Compound & Space group & Method & Result \\
\hline
C$_{22}$H$_{30}$MnN$_{12}$O$_{8}$ & P-1 & r2SCAN+rVV10 & occupation n_2p per N atom 3.0; N 2p-band center vs. VBM (occupied states) -5.58 eV; occupation n_1s per H atom 0.5; H 1s-band center vs. VBM (occupied states) -7.11 eV \\
Mg-In-Ga compound Mg$_{5}$In$_{2}$Ga$_{5}$ & C2/m & r²SCAN & occupation n_4p per Ga atom 2.4; occupied Ga 4p band center relative to the Fermi level -3.38 eV \\
Ce2RhIn8 & P4/mmm & r²SCAN & occupation n_5s per In atom 1.1; occupied In 5s band center relative to the Fermi level -5.46 eV; occupation n_5p per In atom 1.8; occupied In 5p band center relative to the Fermi level -2.86 eV \\
Rb$_{6}$HgSe$_{4}$ (rubidium mercury selenide) & P6$_{3}$mc & r2SCAN+rVV10 & occupation n_4p per Rb atom 6.0; Rb 4p-band center vs. VBM (occupied states) -10.79 eV; occupation n_5d per Hg atom 10; Hg 5d-band center vs. VBM (occupied states) -5.78 eV; occupation n_4p per Se atom 5.3; Se 4p-band center vs. VBM (occupied states) -0.70 eV \\
KHgI3·H2O & Pna21 & r2SCAN+rVV10 & occupation n_3p per K atom 6.0; K 3p-band center vs. VBM (occupied states) -12.55 eV; occupation n_5d per Hg atom 10; Hg 5d-band center vs. VBM (occupied states) -6.10 eV; occupation n_2p per O atom 5.0; O 2p-band center vs. VBM (occupied states) -4.86 eV \\
Rb3LuP2S8 & P2_1, no. 4 & r2SCAN+rVV10 & occupation n_3p per S atom 4.7; S 3p-band center vs. VBM (occupied states) -2.23 eV \\
(H$_{3}$O)Ag(HSO$_{4}$)$_{2}$ & P2$_{1}$/c & r2SCAN+rVV10 & occupation n_4d per Ag atom 10; Ag 4d-band center vs. VBM (occupied states) -0.65 eV; occupation n_1s per H atom 0.4; H 1s-band center vs. VBM (occupied states) -9.56 eV; occupation n_3p per S atom 1.3; S 3p-band center vs. VBM (occupied states) -7.45 eV \\
Ag$_{2}$SbS$_{3}$ & Imm2 & r2SCAN+rVV10 & occupation n_4d per Ag atom 9.8; occupied Ag 4d band center relative to the Fermi level -3.18 eV; occupation n_5s per Sb atom 1.6; occupied Sb 5s band center relative to the Fermi level -9.60 eV; occupation n_5p per Sb atom 2.5; occupation n_3p per S atom 4.7 \\
C$_{12}$H$_{15}$NO$_{4}$ & P-1 & r2SCAN+rVV10 & occupation n_2p per C atom 2.8; C 2p-band center vs. VBM (occupied states) -5.26 eV; occupation n_1s per H atom 0.6; H 1s-band center vs. VBM (occupied states) -5.33 eV; occupation n_2p per O atom 4.4; O 2p-band center vs. VBM (occupied states) -4.73 eV \\
Y-Pt-Au-Al compound Y$_{2}$PtAu$_{3}$Al$_{4}$ & P-4m2 & r²SCAN & occupation n_3p per Al atom 2.4; occupied Al 3p band center relative to the Fermi level -3.44 eV \\
Li$_{3}$Eu$_{2}$NbN$_{4}$ (lithium europium niobium nitride) & C2/c & r²SCAN & occupation n_5d per Eu atom 1.1; Eu 5d-band center vs. VBM (occupied states) -3.79 eV; occupation n_4f per Eu atom 6.9; Eu 4f-band center vs. VBM (occupied states) -0.25 eV; occupation n_4d per Nb atom 3.1; Nb 4d-band center vs. VBM (occupied states) -4.76 eV \\
NiRhSb$_{6}$ (nickel rhodium antimonide) & C2/m & r2SCAN+rVV10 & occupation n_3d per Ni atom 8.9; occupied Ni 3d band center relative to the Fermi level -2.80 eV; occupation n_4d per Rh atom 8.4; occupied Rh 4d band center relative to the Fermi level -3.38 eV; occupation n_5s per Sb atom 1.7; occupied Sb 5s band center relative to the Fermi level -9.79 eV \\
CsCuZrTeS$_{2}$ & Cmcm & r2SCAN+rVV10 & occupation n_5p per Cs atom 6.0; occupied Cs 5p band center relative to the Fermi level -9.84 eV; occupation n_3d per Cu atom 9.7; occupied Cu 3d band center relative to the Fermi level -3.26 eV; occupation n_4d per Zr atom 2.7; occupation n_5s per Te atom 1.8 \\
C7H7N3O2 & Pc & r2SCAN+rVV10 & occupation n_2p per C atom 2.8; C 2p-band center vs. VBM (occupied states) -5.18 eV; occupation n_1s per H atom 0.6; H 1s-band center vs. VBM (occupied states) -6.61 eV; occupation n_2p per O atom 4.4; O 2p-band center vs. VBM (occupied states) -4.13 eV \\
Pt2IrSe6 & C2/m & r2SCAN+rVV10 & occupation n_5d per Pt atom 8.4; occupied Pt 5d band center relative to the Fermi level -3.98 eV; occupation n_5d per Ir atom 7.6; occupied Ir 5d band center relative to the Fermi level -2.58 eV; occupation n_4p per Se atom 4.3; occupied Se 4p band center relative to the Fermi level -3.40 eV \\
Pd-Pt-Cu compound Pd$_{5}$PtCu$_{2}$ & Pbam & r²SCAN & occupation n_4d per Pd atom 9.3; occupied Pd 4d band center relative to the Fermi level -2.74 eV; occupation n_5d per Pt atom 9.0; occupied Pt 5d band center relative to the Fermi level -3.08 eV; occupation n_3d per Cu atom 9.8; occupied Cu 3d band center relative to the Fermi level -2.10 eV \\
CsCr2Cl6 & P-31m & r2SCAN+U+rVV10 & occupation n_5p per Cs atom 6.0; Cs 5p-band center vs. VBM (occupied states) -8.68 eV; occupation n_3d per Cr atom 4.5; Cr 3d-band center vs. VBM (occupied states) -3.44 eV; occupation n_3p per Cl atom 5.5; Cl 3p-band center vs. VBM (occupied states) -4.24 eV \\
CaSc2Te4 & Cmcm & r2SCAN+rVV10 & occupation n_3d per Sc atom 1.7; Sc 3d-band center vs. VBM (occupied states) -2.61 eV; occupation n_5s per Te atom 1.8; Te 5s-band center vs. VBM (occupied states) -10.98 eV; occupation n_5p per Te atom 4.9; Te 5p-band center vs. VBM (occupied states) -2.56 eV \\
C$_{16}$H$_{12}$N$_{8}$Zn & C2/c & r2SCAN+rVV10 & occupation n_3d per Zn atom 9.9; Zn 3d-band center vs. VBM (occupied states) -4.20 eV; occupation n_2p per C atom 2.7; C 2p-band center vs. VBM (occupied states) -4.63 eV; occupation n_2p per N atom 3.8; N 2p-band center vs. VBM (occupied states) -3.56 eV \\
CsNpSbO$_{6}$ & Imma & r2SCAN+U & occupation n_5s per Sb atom 0.7; Sb 5s-band center vs. VBM (occupied states) -7.95 eV; occupation n_5p per Sb atom 1.0; Sb 5p-band center vs. VBM (occupied states) -4.59 eV; occupation n_2p per O atom 4.8; O 2p-band center vs. VBM (occupied states) -2.20 eV \\
AgCrSnSe$_{2}$S$_{2}$ & Imm2 & r²SCAN & occupation n_5p per Sn atom 2.0; occupation n_4p per Se atom 4.6; Se 4p-band center vs. VBM (occupied states) -2.82 eV; occupation n_3p per S atom 4.7; S 3p-band center vs. VBM (occupied states) -3.13 eV \\
EuTiO$_{3}$Cl & C2/m & r²SCAN & occupation n_2p per O atom 4.8; O 2p-band center vs. VBM (occupied states) -2.22 eV; occupation n_3p per Cl atom 5.4; Cl 3p-band center vs. VBM (occupied states) -2.07 eV \\
Ba4MnTa3O12 & Im-3m & r2SCAN+U & occupation n_5p per Ba atom 5.9; occupied Ba 5p band center relative to the Fermi level -14.23 eV; occupation n_3d per Mn atom 5.2; occupied Mn 3d band center relative to the Fermi level -4.16 eV; occupation n_5d per Ta atom 2.5; occupied Ta 5d band center relative to the Fermi level -6.81 eV \\
Ag-Al-Sn compound Ag$_{2}$AlSn & P4/mmm & r²SCAN & occupation n_5p per Sn atom 2.7; occupied Sn 5p band center relative to the Fermi level -3.66 eV \\